- Ca2PdNiZn (space group Imm2): PBEsol lowest optical phonon at the zone centre (negative if imaginary) 102.4 cm⁻¹
- SrCa2O3 (space group Immm): r²SCAN lowest optical phonon at the zone centre (negative if imaginary) -191.1 cm⁻¹, mean electronic relative permittivity 3.525, long-wavelength refractive index (mean over directions) 1.878